compound; symmetry; method; result
CaLaPt2P2 (calcium lanthanum platinum phosphide); P-3m1, No. 164; r²SCAN; "modulus of rigidity (G) 47.5 GPa; E-modulus 124 GPa; transverse contraction ratio 0.31; density ρ 8.51 g/cc; bulk modulus B 102 GPa; universal elastic anisotropy index 0.56"
La2SiO5 (10-1) deposited on KF (100); -; r2SCAN+rVV10 with HSE06 band edges; "valence band step from the substrate to the film 2.76 eV; conduction band step from the substrate to the film 0.605 eV"